| Crystal | Space group | Theory | Remark | Result |
|---|---|---|---|---|
| Al1 Cr1 Fe1 Ru1 | F4̄3m, no. 216 | LAK | another spin order may be lower | magnetic moment 3.37 μB per formula unit |
| Ge1 Mn3 Ti2 | R3̄m, no. 166 | r²SCAN | - | magnetic moment 1.05 μB/formula unit |
| full-Heusler TiMn₂Ge | Fm3̄m, no. 225 | BEEF-vdW | - | magnetic moment 1.96 μB/formula unit |
| In2 Ni5 Pd1 | I4/mmm, no. 139 | HSE06 | another spin order may be lower | net moment 2.88 μB/formula unit |
| Hf5 Rh3 | P6₃/mcm, no. 193 | r²SCAN | - | total magnetic moment 0.00 μB/formula unit |
| Pd2 Pt1 Rh1 | P6₃/mmc, no. 194 | r²SCAN | - | total moment μ_tot 0.00 μB per formula unit |
| K2MoO4 | C2/m | r²SCAN+rVV10 | - | magnetic moment 0.00 μB per formula unit |
| Co3 Ru1 Sr8 | Pm3̄m, no. 221 | PBEsol | doubtful; another spin order may be lower | total magnetic moment 2.17 μB per formula unit |
| Mo3 W13 | Amm2, no. 38 | r²SCAN | - | magnetic moment 0.00 μB/formula unit |
| Co1 Fe1 Ta1 Ti1 | F4̄3m, no. 216 | PBEsol | another spin order may be lower | total moment μ_tot 1.69 μB per formula unit |
| Co2 Fe1 Ni1 Se4 | I4̄2m, no. 121 | r²SCAN | - | total spin moment per formula unit 2.0 μB |
| Ba3 Nb2 O7 | I4/mmm, no. 139 | HSE06 | - | total spin moment 0.41 μB/formula unit |
| full-Heusler Ni₂MnSn | - | PBEsol | - | magnetic moment 4.10 μB/formula unit |
| Ni5In | C2/m | HSE06 | doubtful: the cell isn't fully relaxed; another spin order may be lower | total magnetic moment 4.16 μB per formula unit |
| FeCo4Si3 | Cmmm | PBEsol | another spin order may be lower | magnetic moment 1.66 μB/formula unit |
| antimony thiophosphate (SbPS₄) | P1̄, no. 2 | r²SCAN+rVV10 | - | total spin moment per formula unit 0.00 μB |
| Ba1 Cl1 H3 Na2 | I4mm, no. 107 | rev-vdW-DF2 | - | net moment per formula unit 0.00 μB |
| Cu1 La1 O4 Sr1 | I4mm, no. 107 | r²SCAN | - | total spin moment per formula unit 0.00 μB |
| Ag1 O1 Sc3 | Imma, no. 74 | r²SCAN | - | total magnetic moment 0.00 μB/formula unit |
| O48 Ru15 Sn1 Y16 | P1̄, no. 2 | r²SCAN | the magnetic order is undecided | total magnetic moment 14.00 μB/formula unit |
| Au11 C8 Pt1 Ta4 Ti8 | R3̄m, no. 166 | r²SCAN | - | magnetic moment 0.00 μB/formula unit |
| Mn6ZnGaC2 | Fm-3m | PBE | - | net magnetic moment 0.00 μB/formula unit |
| I7 Mn3 Se1 | P3m1, no. 156 | r²SCAN+U+rVV10 | - | total magnetic moment per formula unit 12.00 μB |
| Ga2 Mn1 | P4/mmm, no. 123 | r²SCAN | other calculations of this phase find no net moment | net moment 2.11 μB/formula unit |